With r2SCAN, we obtain for VCr2Co5 (space group I4/mmm) a field gradient Vzz (V) of -0.01 ×10²¹ V/m², a field gradient Vzz (Cr) of -2.65 ×10²¹ V/m², a field gradient's asymmetry (Cr) of 0.00, a quadrupole coupling size (Cr) of 9.63 MHz and a highest NQR line (Cr) of 4.81 MHz.
With r2SCAN, we obtain for BaNb2O3(PO4)2 (space group R-3m) a shear modulus of 53 GPa and a Young's modulus of 131 GPa.
Calculations on YCo3Ti2N4 (space group C2/m) with r2SCAN yield a formation energy of -1.1 eV per atom.
Calculations on Cu4Sn2SeSTe4 (space group Cm) with PBEsol yield a formation energy of -0.2 eV per atom.
Calculations on Ba2Pd6InSb (space group R-3m) with r2SCAN yield a states at the Fermi level per eV per atom of its element (Ba 5d) of 0.10, a states at the Fermi level per eV per atom of its element (Pd 4d) of 0.18, a states at the Fermi level per eV per atom of its element (In 5s) of 0.004, a states at the Fermi level per eV per atom of its element (In 5p) of 0.12, a states at the Fermi level per eV per atom of its element (Sb 5s) of 0.003 and a states at the Fermi level per eV per atom of its element (Sb 5p) of 0.45.
With SCAN+rVV10, we obtain for a monoclinic tungsten diphosphide(100) slab (film thickness 11.1 Å) (remark: doubtful: it includes the strain energy of another functional's geometry) a surface energy of 1.9 J/m².
With r²SCAN+U+rVV10, we obtain for NH4Fe(HCO2)Cl2 (space group C2/c) a net magnetic moment of 0.3 μB per atom.
Calculations on Th3PuO8 (space group R-3m) with r²SCAN+U yield a magnetisation of 0.27 T.
Calculations on Dy(OH)2Br (space group P2_1/m) with r²SCAN+rVV10 shifted to the HSE06 gap (remark: 4f levels left out) yield an onset of direct absorption at 1 per μm of 5.91 eV, a calculated onset above band gap of 0.71 eV, an onset of direct absorption at 10 per μm of 6.27 eV, a direct absorption at 589 nm of 0.00 per μm and an efficiency of an ideal solar cell 0.5 μm thick by direct absorption of 0.0 %.
Calculations on CaPb3F8 (space group Pm-3m) with rMS-RPBEl yield a formation energy of -2.5 eV per atom.
With r2SCAN, we obtain for Ag2B2SeS3 (space group C2) a highest phonon frequency of 695 cm-1, a highest longitudinal phonon frequency at gamma of 682 cm-1, a mean phonon frequency of 285 cm-1, a Debye temperature of the mean phonon frequency of 546 K, a widest phonon gap of 68 cm-1 and a zero point energy of 53.0 meV/atom.
With r²SCAN shifted to the HSE06 gap, we obtain for CaMnOSe (space group Pca2_1) an onset of direct absorption at 1 per μm of 3.37 eV, a calculated onset above band gap of 0.15 eV, an onset of direct absorption at 10 per μm of 4.04 eV, a direct absorption at 589 nm of 0.00 per μm and an efficiency of an ideal solar cell 0.5 μm thick by direct absorption of 1.8 %.
With r2SCAN, we obtain for Zr4AlC2S (space group P-6m2) a shear modulus of 110 GPa, a Young's modulus of 264 GPa, a Poisson ratio of 0.20, a density of 5.65 g/cm³, a hydrostatic bulk modulus of 147 GPa and a universal anisotropy index of 0.02.
Calculations on GdMnGe2O7 (space group Cmme) with r²SCAN+U yield an electron density of states mass of 14 m_e, an effective density of conduction states at 300 K of 1.3e+21 per cm³, a distance to the next conduction band of its spin of 1.70 eV, a hole mass of 2.3 m_e, a hole density of states mass of 3.8 m_e and an effective density of valence states at 300 K of 1.8e+20 per cm³.
With LDA, we obtain for Nb2W2S7Te (space group P3m1) (remark: doubtful: it includes the strain energy of another functional's geometry) a formation energy of -1.0 eV per atom.
With vdW-DF-C09, we obtain for AgCu (space group P4/mmm) a density of states within about 0.2 eV of the Fermi level of 0.279 states/eV per atom.
Calculations on Zr3Cu2Al4 (space group C2/m) with r2SCAN yield an elastic constant (C11) of 244 GPa, an elastic constant (C12) of 70.3 GPa, an elastic constant (C13) of 47.2 GPa, an elastic constant (C22) of 243 GPa, an elastic constant (C23) of 72.0 GPa and an elastic constant (C33) of 239 GPa.
With r²SCAN+rVV10, we obtain for monoclinic BiVO4(11-1) grown on hexagonal AgAlO2(11-20), coincidence cell 2 a work of separation of 1.08 J/m², a shortest distance across of 1.83 Å and an interface dipole of -0.205 eV.
With r2SCAN, we obtain for Ba2MgSeO6 (space group Fm-3m) a formation energy of -2.2 eV per atom.
With r2SCAN, we obtain for 1T-titanium ditelluride a spin polarisation of the current, negative for the minority spin of 0.00 %, a lowest plasma frequency of any direction of 2.15 eV, a highest plasma frequency of any direction of 3.56 eV, a resistivity times mean free path of 25.0 10⁻¹⁶ Ω m², a resistivity times mean free path, along the best axis of 19.7 10⁻¹⁶ Ω m² and a resistivity times mean free path, along the worst axis of 55.2 10⁻¹⁶ Ω m².
Calculations on MgTe (space group R-3m) with PET-MAD-S 1.6+D3(BJ) (machine-learned potential) yield a mean lattice thermal conductivity at 300 K of 6.934 W/(m K), a lattice thermal conductivity across the c axis at 300 K of 9.572 W/(m K), a lattice thermal conductivity along the c axis at 300 K of 1.659 W/(m K) and a mean lattice thermal conductivity at 300 K with a single isotope of each element of 7.125 W/(m K).
Calculations on Mg2Ga5 (space group C2/m) with r2SCAN yield an elastic constant (C44) of 20.8 GPa, an elastic constant (C55) of 13.1 GPa, an elastic constant (C66) of 15.7 GPa, an elastic constant (C15) of 2.1 GPa, an elastic constant (C25) of -3.3 GPa and an elastic constant (C35) of 2.1 GPa.
Calculations on the copper interstitial in non-crystalline Sn33.33O66.67 with HSE06 (remark: this method failed its lab check; a learned potential made the glass) yield a standard deviation over sites of the transition level above valence band (+3/+2) of 0.34 eV.
Calculations on Sm2SiO4Se (space group Pbcm) (calculated at 300 K) with r2SCAN yield a lattice thermal conductivity (a) of 2.5 W/(m K), a lattice thermal conductivity (b) of 3.6 W/(m K) and a lattice thermal conductivity (c) of 2.2 W/(m K).